Ca2Pt3Cu (P63/mmc) by r²SCAN → unit cell volume (12 atoms) 217.3 Å³
hexagonal FeBN<sub>2</sub> (P-6m2) by rVV10 → conventional cell volume 44.90 Å³, number of atoms in the cell 4, volume per atom 11.22 Å³
monoclinic Hf<sub>4</sub>N<sub>4</sub>PoTe (P2/c) by HSEsol → cell volume (20 atoms) 368.2 Å³
rhombohedral ScMnNi<sub>3</sub>Cu<sub>3</sub> (R3) by PET-OMat-S (machine-learned potential) → unit cell volume (hexagonal axes) 310.3 Å³, number of formula units Z 3
monoclinic MgGaF<sub>5</sub> (C2/c) by MACE-MPA-0 (machine-learned potential) → unit cell volume (28 atoms) 348.6 Å³, volume per atom 12.45 Å³
Mn2NSe (I-42d) by r²SCAN → conventional cell volume (16 atoms) 263.7 Å³
YScSi (I4/mmm) by PBEsol → unit cell volume (Z = 4) 265.0 Å³, volume per atom 22.09 Å³
cubic Sr<sub>6</sub>Pb<sub>2</sub>SO (Fm-3m) by AM05 → conventional cell volume (40 atoms) 1246 Å³
cubic IrPb<sub>2</sub> (Fd-3m) by r²SCAN → conventional cell volume 1333 Å³, number of atoms in the cell 48, volume per atom 27.78 Å³
rhombohedral KNa<sub>2</sub>ScCl<sub>6</sub> (R3) by r2SCAN+rVV10 → unit cell volume (hexagonal axes) 782.4 Å³, number of atoms in the cell 30, volume per atom 26.08 Å³
hexagonal TiAg<sub>5</sub> (P-62m) by r2SCAN+SOC → unit cell volume 102.0 Å³, number of formula units Z 1
monoclinic Zn<sub>2</sub>Ti<sub>2</sub>O<sub>5</sub> (Cm) by r2SCAN+U → conventional cell volume 1676 Å³, number of formula units Z 16
monoclinic InTiTaO<sub>6</sub> (Pc) by HSE06 → cell volume V 211.5 Å³, number of atoms in the cell 18
triclinic Be<sub>11</sub>CP<sub>6</sub> (P1) by r2SCAN+rVV10 → cell volume (18 atoms) 215.6 Å³, volume per atom 11.98 Å³
tetragonal HgBe<sub>4</sub>Te<sub>5</sub> (I-4) by r²SCAN → unit cell volume (Z = 2) 494.6 Å³
N4S4F4 (P-421c) by r2SCAN+D4 → unit-cell volume 347.0 Å³, number of atoms in the cell 24, volume per atom 14.46 Å³